{"compound": "A15 V3As", "space_group": "Pm-3n", "method": "r2SCAN+SOC", "unit cell volume (Z = 2) [Å³]": 104.1, "volume per atom [Å³]": 13.01}
{"compound": "Mg4In", "space_group": "I4/m, #87", "method": "r2SCAN", "unit-cell volume (10 atoms) [Å³]": 225.0, "volume per atom [Å³]": 22.50}
{"compound": "SnGe2O6", "space_group": "C2/c, #15", "method": "rigid-ion Morse (force field)", "unit-cell volume [Å³]": 493.0, "number of formula units Z": 4}
{"compound": "HfTiNi8", "space_group": "P4/m, #83", "method": "HSE06", "unit-cell volume [Å³]": 118.0, "number of formula units Z": 1, "volume per atom [Å³]": 11.80}
{"compound": "Ca4GeS5", "space_group": "I4, #79", "method": "r2SCAN", "volume of the unit cell [Å³]": 456.6, "number of atoms in the cell": 20, "volume per atom [Å³]": 22.83}
{"compound": "NiAs-type molybdenum mononitride", "space_group": "P6_3/mmc, #194", "method": "CHGNet 0.3.0 (machine-learned potential)", "unit cell volume (Z = 2) [Å³]": 40.66}
{"compound": "Ti4MgC2P", "space_group": "P-6m2, #187", "method": "BLYP", "cell volume V [Å³]": 117.6, "number of atoms in the cell": 8}
{"compound": "K2BaMo2O8", "space_group": "R-3m, #166", "method": "HSE06", "unit cell volume (hexagonal axes, 39 atoms) [Å³]": 685.4, "volume per atom [Å³]": 17.57}
{"compound": "K7O2I3", "space_group": "Cmmm", "method": "r2SCAN+rVV10", "conventional cell volume (Z = 2) [Å³]": 744.7}
{"compound": "D03 Mg3La", "method": "MACE-MPA-0 (machine-learned potential)", "unit cell volume [Å³]": 415.4, "number of atoms in the cell": 16}
{"compound": "BaCaN4", "space_group": "C2, #5", "method": "r2SCAN", "conventional cell volume (12 atoms) [Å³]": 186.5}
{"compound": "Cu2MgSiTe4", "space_group": "I-42m, #121", "method": "HSE06", "cell volume V [Å³]": 448.0, "number of formula units Z": 2}
{"compound": "Na2MnCl4", "space_group": "Pbam", "method": "PBE", "unit cell volume (Z = 2) [Å³]": 325.0}
{"compound": "Ca4AuSb3", "space_group": "P2_1/m, #11", "method": "r2SCAN", "unit cell volume (16 atoms) [Å³]": 475.4}
{"compound": "thiospinel CuIr2S4", "space_group": "Fd-3m, #227", "method": "r2SCAN+rVV10", "cell volume (Z = 8) [Å³]": 946.4}
{"compound": "In2Pb", "space_group": "P6/mmm, #191", "method": "r2SCAN", "unit-cell volume (Z = 1) [Å³]": 84.69}
{"compound": "AgFeS2O8", "space_group": "C2/m", "method": "PBEsol", "unit-cell volume (24 atoms) [Å³]": 306.8, "volume per atom [Å³]": 12.78}
{"compound": "Ba5Ta4O15", "space_group": "P-3m1, #164", "method": "r2SCAN", "unit cell volume (Z = 1) [Å³]": 345.1, "volume per atom [Å³]": 14.38}
{"compound": "Ta3Al2C", "space_group": "P4_132, #213", "method": "PBEsol", "cell volume (24 atoms) [Å³]": 347.3}
{"compound": "Ge3Si", "space_group": "P3m1, #156", "method": "PBE", "unit-cell volume [Å³]": 92.25, "number of formula units Z": 1}
{"compound": "PtCuAl", "space_group": "Ama2, #40", "method": "r2SCAN+SOC", "volume of the unit cell [Å³]": 162.4, "number of formula units Z": 4}
{"compound": "CoIr2Si2", "space_group": "P-3m1", "method": "r2SCAN+rVV10", "unit cell volume (5 atoms) [Å³]": 65.36}
{"compound": "Cs2IrBr6", "space_group": "Fm-3m, #225", "method": "r2SCAN+rVV10", "cell volume [Å³]": 1166, "number of formula units Z": 4}
{"compound": "Ta3MoO6", "space_group": "R3, #146", "method": "PET-OMat-S (machine-learned potential)", "volume of the unit cell (hexagonal axes, 30 atoms) [Å³]": 349.9}